Calculations on Y3SbAs2 in P-3m1 with r2SCAN+rVV10 yield a mean atoms-in-molecules (AIM) basin volume for Y of 15.9 Å3, a mean atoms-in-molecules (AIM) basin volume for Sb of 39.9 Å3 and a mean atoms-in-molecules (AIM) basin volume for As of 34.3 Å3.